Computed values

SnZr (Pnma, #62); r²SCAN; Zr 4d electron count per atom (filled states) 3.2; zirconium 4d band centre (filled states only, Fermi level at zero) -2.04 eV; Sn 5s electron count per atom (filled states) 1.3; tin 5s band centre (filled states only, Fermi level at zero) -8.29 eV; Sn 5p electron count per atom (filled states) 2.9; tin 5p band centre (filled states only, Fermi level at zero) -3.25 eV
CaGe2Mg (Pnma, #62); r²SCAN; Ge 4s electron count per atom (filled states) 1.6; germanium 4s band centre (filled states only, Fermi level at zero) -8.96 eV; Ge 4p electron count per atom (filled states) 3.6; germanium 4p band centre (filled states only, Fermi level at zero) -3.15 eV
MgScZr (P4/nmm, #129); r²SCAN; Sc 3d electron count per atom (filled states) 1.8; scandium 3d band centre (filled states only, Fermi level at zero) -0.84 eV; Zr 4d electron count per atom (filled states) 3.4; zirconium 4d band centre (filled states only, Fermi level at zero) -1.07 eV
C9Zr10 (C2/c, #15); r²SCAN; Zr 4d electron count per atom (filled states) 2.8; C 2p electron count per atom (filled states) 3.3; carbon 2p band centre (filled states only, Fermi level at zero) -2.72 eV
K3P7 (P4_1, #76); r2SCAN+rVV10; K 3p electron count per atom (filled states) 6.0; centre of gravity of the occupied K 3p states with respect to the top of the valence band -13.81 eV; P 3p electron count per atom (filled states) 3.6; centre of gravity of the occupied P 3p states with respect to the top of the valence band -2.82 eV
LaSc5Al3 (P63/mcm); r²SCAN; Al 3p electron count per atom (filled states) 2.7; aluminum 3p band centre (filled states only, Fermi level at zero) -1.71 eV
Sc2MgTiO (P4/mmm); r²SCAN; Sc 3d electron count per atom (filled states) 2.0; scandium 3d band centre (filled states only, Fermi level at zero) -1.57 eV; Ti 3d electron count per atom (filled states) 3.0; titanium 3d band centre (filled states only, Fermi level at zero) -1.19 eV; O 2p electron count per atom (filled states) 5.0; oxygen 2p band centre (filled states only, Fermi level at zero) -6.91 eV
Al7Co2Fe2 (C2/m, #12); r²SCAN; Fe 3d electron count per atom (filled states) 6.9; iron 3d band centre (filled states only, Fermi level at zero) -2.50 eV; Co 3d electron count per atom (filled states) 8.0; cobalt 3d band centre (filled states only, Fermi level at zero) -2.06 eV; Al 3p electron count per atom (filled states) 2.3; aluminum 3p band centre (filled states only, Fermi level at zero) -4.21 eV
Co5FeGa6 (Immm, #71); r²SCAN; Ga 4p electron count per atom (filled states) 2.4; gallium 4p band centre (filled states only, Fermi level at zero) -4.61 eV
TaO(AsO4) (Pnma); r²SCAN; O 2p electron count per atom (filled states) 4.9; centre of gravity of the occupied O 2p states with respect to the top of the valence band -2.54 eV
Cs2CuZnCl6 (I4/mmm); r2SCAN+U+rVV10; Cs 5p electron count per atom (filled states) 6.0; centre of gravity of the occupied Cs 5p states with respect to the top of the valence band -5.93 eV; Cu 3d electron count per atom (filled states) 9.4; centre of gravity of the occupied Cu 3d states with respect to the top of the valence band -3.27 eV; Zn 3d electron count per atom (filled states) 10; centre of gravity of the occupied Zn 3d states with respect to the top of the valence band -5.60 eV
TlAlF4 (I4/mcm); r²SCAN; Tl 6s electron count per atom (filled states) 1.8; centre of gravity of the occupied Tl 6s states with respect to the top of the valence band -1.78 eV; Tl 6p electron count per atom (filled states) 0.4; centre of gravity of the occupied Tl 6p states with respect to the top of the valence band -3.27 eV; Al 3p electron count per atom (filled states) 0.5; centre of gravity of the occupied Al 3p states with respect to the top of the valence band -4.78 eV
LaY3Co2 (C2/m); r²SCAN; La 5d electron count per atom (filled states) 2.5; lanthanum 5d band centre (filled states only, Fermi level at zero) -1.53 eV; La 4f electron count per atom (filled states) 0.2; lanthanum 4f band centre (filled states only, Fermi level at zero) -1.30 eV; Y 4d electron count per atom (filled states) 2.0; yttrium 4d band centre (filled states only, Fermi level at zero) -1.32 eV
CuF6GaZn (P-31c, #163); r²SCAN; Cu 3d electron count per atom (filled states) 9.9; Zn 3d electron count per atom (filled states) 10; zinc 3d band centre (filled states only, Fermi level at zero) -7.44 eV; Ga 4s electron count per atom (filled states) 0.4; gallium 4s band centre (filled states only, Fermi level at zero) -10.40 eV
FeMoO6Ta (P4_2nm, #102); r2SCAN+U; O 2p electron count per atom (filled states) 4.9; centre of gravity of the occupied O 2p states with respect to the top of the valence band -4.23 eV
Co3Ge4Y2 (Cmce, #64); r²SCAN; Ge 4p electron count per atom (filled states) 2.9; germanium 4p band centre (filled states only, Fermi level at zero) -3.35 eV